Calculated properties

DFT (r2SCAN) predicts that rhombohedral CsRhF6 (R-3) has a net moment per formula unit of 0.00 μB. DFT-PBEsol predicts that orthorhombic LiNbFe2P2 (Pmma) (remark: the magnetic order is undecided) has a net magnetic moment of 0.00 μB per formula unit. DFT-PBEsol gives cubic Zr7C2N6 (P4_332) a net moment of 0.00 μB/formula unit. DFT (r2SCAN) predicts that tetragonal Nb2CuZn5 (P4/mmm) has a total spin moment per formula unit of 0.00 μB.